First-principles data

[r²SCAN+D3(BJ)] ZrSeHCl (space group R3m, No. 160): volume of the unit cell (hexagonal axes, 12 atoms) = 215.3 Å³
[PET-OMat-S+D3(BJ) (machine-learned potential)] CdZnSeTe (space group R3m, No. 160): volume of the unit cell (hexagonal axes, 12 atoms) = 341.7 Å³, volume per atom = 28.48 Å³
[optPBE-vdW] Rh2PdZn3 (space group P4/mmm): volume of the unit cell = 84.87 Å³, number of formula units Z = 1, volume per atom = 14.14 Å³
[EAM (force field)] W₂Ni (space group Fm3̄m, No. 225): volume of the unit cell = 202.8 Å³, number of formula units Z = 4
[PBE+rVV10L] SbAl (space group Pmmn, No. 59): volume of the unit cell (Z = 2) = 96.27 Å³
[r²SCAN+D3(BJ)] CaS₃ (space group P4̄2₁m, No. 113): volume of the unit cell = 159.7 Å³, number of formula units Z = 2, volume per atom = 19.97 Å³
[r2SCAN] Li₂Yb₃MgSn₃ (space group P6̄m2, No. 187): volume of the unit cell = 218.0 Å³, number of atoms in the cell = 9
[r2SCAN] Zr₆CuPb (space group Fm3̄m, No. 225): volume of the unit cell = 684.5 Å³, number of atoms in the cell = 32
[r2SCAN] A15 Mo₃Ge: volume of the unit cell = 120.2 Å³, number of formula units Z = 2
[PBEsol] MgMoBr₆ (space group R3̄, No. 148): volume of the unit cell (hexagonal axes, 24 atoms) = 629.1 Å³
[WC] CaO₂ (space group Cmcm, No. 63): volume of the unit cell (12 atoms) = 166.8 Å³
[SevenNet-l3i5 (machine-learned potential)] SrCaLaFe₃O₉ (space group P3m1, No. 156): volume of the unit cell = 177.6 Å³, number of atoms in the cell = 15
[rSCAN] SrPdSb₂O₆ (space group R3, No. 146): volume of the unit cell (hexagonal axes) = 453.5 Å³, number of formula units Z = 3
[GAM] Ga3AlAs3Sb (space group Cm): volume of the unit cell (16 atoms) = 420.3 Å³
[vdW-DF] HfZrCo4 (space group F-43m): volume of the unit cell (24 atoms) = 337.6 Å³, volume per atom = 14.07 Å³
[LDA] Ga₂Al₂P₃Sb (space group C2, No. 5): volume of the unit cell = 346.7 Å³, number of formula units Z = 2
[r2SCAN] Cu₄PbP₁₀ (space group R3m, No. 160): volume of the unit cell (hexagonal axes, 45 atoms) = 835.6 Å³
[SevenNet-0 (machine-learned potential)] Cs₂LiGaF₆ (space group Fm3̄m, No. 225): volume of the unit cell (Z = 4) = 654.9 Å³, volume per atom = 16.37 Å³
[PET-OMAD-S (machine-learned potential)] TaNbC₂ (space group P6̄m2, No. 187): volume of the unit cell = 51.71 Å³, number of formula units Z = 1
[PBEsol] YAgSi (space group P6₃mc, No. 186): volume of the unit cell (6 atoms) = 118.6 Å³
[r2SCAN] Sr₇Pd (space group I4/m, No. 87): volume of the unit cell (Z = 4) = 1526 Å³
[EAM (force field)] NiCuAl (space group P3m1, No. 156) (remark: doubtful: it relaxed to a cell whose proportions differ from the given one's by over 8%): volume of the unit cell (3 atoms) = 39.31 Å³
[SevenNet-l3i5 (machine-learned potential)] ordered Cs₀.₅Li₀.₅O (space group C2/c, No. 15) (remark: doubtful: it relaxed to a cell whose proportions differ from the given one's by over 8%): volume of the unit cell (16 atoms) = 346.9 Å³, volume per atom = 21.68 Å³
[r2SCAN] La₄Zn₃O₉ (space group Pnma, No. 62): volume of the unit cell = 890.2 Å³, number of formula units Z = 4
[r2SCAN] Pd₂Pt₃Sb₂ (space group C2/m, No. 12): volume of the unit cell = 250.7 Å³, number of atoms in the cell = 14
[r2SCAN] LaThN2 (space group I41/amd): volume of the unit cell = 285.9 Å³, number of atoms in the cell = 16
[r2SCAN] Mg₂CdS₃ (space group Fdd2, No. 43): volume of the unit cell (96 atoms) = 2258 Å³, volume per atom = 23.52 Å³
[r2SCAN] La₂Ni₅C₃ (space group P4/mbm, No. 127): volume of the unit cell = 275.6 Å³, number of atoms in the cell = 20
[HISS] YNi₂Zn₄ (space group I4/mmm, No. 139): volume of the unit cell (Z = 2) = 205.5 Å³, volume per atom = 14.68 Å³
[r²SCAN+rVV10] Na₄AgPbBi₂ (space group Pm, No. 6): volume of the unit cell (16 atoms) = 461.1 Å³, volume per atom = 28.82 Å³
[r²SCAN-L] NiCu₂In (space group P4/mmm, No. 123): volume of the unit cell = 54.59 Å³, number of formula units Z = 1
[PET-OMat-S (machine-learned potential)] Nb₆Mo₅Pt (space group Immm, No. 71): volume of the unit cell (24 atoms) = 406.2 Å³